Calculations on an Al_In center in bixbyite indium sesquioxide [Ia-3] with HSE06 (remark: shallow levels aren't counted) yield a highest stable charge of 1 e and a lowest stable charge of 0 e.